We ran r2SCAN + spin-orbit coupling on electrons as charge carriers in TaLu3O7 in #20 and found that its Seebeck coefficient at 900 K (doping 1e+18 per cm³) is -774 μV/K, its Seebeck coefficient at 900 K (doping 1e+19 per cm³) is -576 μV/K, its Seebeck coefficient at 900 K (doping 1e+20 per cm³) is -378 μV/K and its Seebeck coefficient at 900 K (doping 1e+21 per cm³) is -186 μV/K. We ran HISS on a neutral N interstitial in TiTa2Nb3C3 in R3 (36-atom cell) and found that its density of states within about 0.4 eV of the Fermi level is 0.269 states/eV per atom.